{"formula": "Li5AlO4", "sg": "Pbca", "case": "interstitial Li, in the growth that favours it most", "xc": "r2SCAN with HSE06 band edges", "remark": "further charges may be stable", "formation energy in the +1 charge state with the Fermi level at the valence band maximum [eV]": -3.93}
{"formula": "tetragonal La2AgAl7", "sg": "#115", "xc": "r2SCAN", "avg. Bader vol. (La) [Å^3]": 23.8, "avg. Bader vol. (Ag) [Å^3]": 26.1, "avg. Bader vol. (Al) [Å^3]": 19.7}
{"formula": "monoclinic Li3NpSe4", "sg": "#13", "xc": "r2SCAN", "formation energy [eV per atom]": -1.38}
{"formula": "TeS2O8", "sg": "C2/m", "case": "electrons", "xc": "r2SCAN + spin-orbit coupling", "thermopower S with 1e+18 carriers/cm³ at 300 K [μV K⁻¹]": -514, "thermopower S with 1e+19 carriers/cm³ at 300 K [μV K⁻¹]": -318, "thermopower S with 1e+20 carriers/cm³ at 300 K [μV K⁻¹]": -140, "thermopower S with 1e+21 carriers/cm³ at 300 K [μV K⁻¹]": -41}
{"formula": "CrGaSe3", "sg": "Cc", "xc": "PBEsol+DMFT", "max. long-lived d moment (PM state) [μB]": 3.245, "largest instantaneous d-shell moment m_inst [μB]": 3.443}
{"formula": "BaSnSb", "sg": "P4/nmm", "xc": "r2SCAN+rVV10", "reflectivity at 450 nm [%]": 30, "reflectivity at 550 nm [%]": 33, "reflectivity at 633 nm [%]": 41, "reflectivity at 650 nm [%]": 43}
{"formula": "Ba4SrH10", "sg": "R-3m", "xc": "r2SCAN shifted to the HSE06 gap", "n(0)": 1.81, "ion-clamped dielectric constant": 3.27, "index of refraction at 589 nm": 1.88, "long-wavelength birefringence": 0.002, "589 nm birefringence": 0.002, "E_onset (direct absorption, α = 1/μm) [eV]": 3.17}
{"formula": "half-Heusler ErPdSb", "xc": "r2SCAN", "isotropic shear modulus [GPa]": 49.9, "polycrystalline elastic modulus E [GPa]": 128, "isotropic Poisson's ratio": 0.287, "C11 [GPa]": 159, "C12 [GPa]": 70.9, "C13 [GPa]": 70.9, "observed": "Young's modulus 123 GPa (half-Heusler, polycrystal, spark plasma sintered, PEM)"}